Simulation summary

crystal; space group; case; method; result; experimental value
KSi2O3N; #182; -; diffusion Monte Carlo on cohesion (with LDA's fixed nodes); cohesive energy E_coh from diffusion quantum Monte Carlo 5.75 eV atom⁻¹; -
BiCl (bismuth monochloride); #12; -; r²SCAN+rVV10; "conduction-band density-of-states effective mass 0.51 m0; effective density of states in the conduction band at 300 K 9.1e+18 cm⁻³; energy separation between the two lowest conduction bands 0.25 eV; hole effective mass mp* 0.44 m0; hole DOS mass mdh 0.53 m0; 300 K effective density of valence-band states NV 9.8e+18 cm⁻³"; -
Cs4Ga5Al; #5; -; r²SCAN shifted to the HSE06 gap; "refractive index n along [010] at λ = 589 nm 3.36; principal refractive index at 589 nm (16° from a) 3.49; index of refraction at 589 nm for light polarized 25° from the c-axis 3.95"; -
FePd (iron palladium); #11; -; r²SCAN; formation enthalpy -0.08 eV atom⁻¹; -
Au2Zn2Sn; P4/mbm; -; r²SCAN; "interband contribution to ε2 at 3 eV 7.1; interband contribution to ε2 at 5 eV 3.6"; -
CuGa2AsSe2; #119; point defect Mg_Ga, in the growth that favours it most; r²SCAN with HSE06 band edges; "ΔEf(q = 0) with the Fermi energy at the VBM 1.18 eV; ΔEf(q = -1) with the Fermi energy at the VBM 1.24 eV"; -
Li3Tl2Br5; C2/m; +0.5% biaxial strain in the (001) plane; optB88-vdW; mean atomic volume 27.8 Å3/atom; -
Zr3Cu9Al2; #71; -; r²SCAN; mean atomic volume 14.5 Å3/atom; -
AgCu2NbSe4; #111; -; r²SCAN+rVV10; "Ag-projected mean phonon frequency 90 cm⁻¹; Cu-projected mean phonon frequency 142 cm⁻¹; Nb-projected mean phonon frequency 226 cm⁻¹; Se-projected mean phonon frequency 161 cm⁻¹"; -
LaNiCu; C2/m; -; r²SCAN; "CIELAB lightness 79; colour parameter a* 0.00; CIELAB b* (+ yellow, − blue) 2; C* value in CIELAB color space 2"; -
ScMo3; #71; -; r²SCAN; "ε1 at 633 nm -4.0; absorptive part ε2 of the complex permittivity for 633 nm light 33"; -
beta-Ga2O3; C2/m; Fe on Ga's site next to Li on Ga's site; HSE; "(+2/+1) double donor level above the valence band 0.42 eV; (+2/+1) double donor level below the conduction band 3.76 eV; (+1/0) donor level above the valence band 1.09 eV; donor ionization energy (+1/0) 3.09 eV; acceptor ionization energy (0/-1) 1.31 eV; (0/-1) acceptor level below the conduction band 2.88 eV"; -
zinc blende magnesium selenide; -; point defect Sn_Mg, 1 in 27; HSE; "calculated widest DOS gap near the Fermi level EF 1.862 eV; calculated HOMO-LUMO energy gap ΔEHL 1.862 eV"; undoped MgSe (zincblende, F-43m): band gap = 4.0 eV
ReF6 (rhenium hexafluoride); #162; -; r²SCAN+D3(BJ); maximum site-projected spin moment 0.843 μB; -
normal spinel ZFO; -; -; GGA-PBEsol; formation enthalpy -1.34 eV atom⁻¹; formation enthalpy = -281.7 kcal/mol (298 K)
Sr2ZnP2; #36; -; HSE06 with spin–orbit coupling; "intrinsic a-axis thermopower at 900 K -325 μV K⁻¹; Seebeck coefficient Sb of the undoped material at 900 K 378 μV K⁻¹; thermopower S (undoped, c direction, 900 K) -408 μV K⁻¹"; -